Computed values

Q: What does r²SCAN give for HfTiTa₂B₄ [#25]?
A: The unscreened free-electron (Drude) plasma energy is 4.13 eV, the lowest of the three principal unscreened plasma energies is 2.85 eV, the lowest plasmon energy is 21.99 eV, the solar absorptance of an opaque sample is 47 %, the daylight transmittance of a 10 nm film is 27 % and the width of the hyperbolic region is 0.00 eV.

Q: What does r²SCAN give for La₂Pd₃Ga₄Al [#115]?
A: The unscreened free-electron (Drude) plasma energy is 4.22 eV, the lowest of the three principal unscreened plasma energies is 2.78 eV, the lowest plasmon energy is 13.14 eV, the localised surface plasmon Q factor (−ε1/ε2) for 633 nm light is 0.37, the solar absorptance of an opaque sample is 38 % and the daylight transmittance of a 10 nm film is 31 %.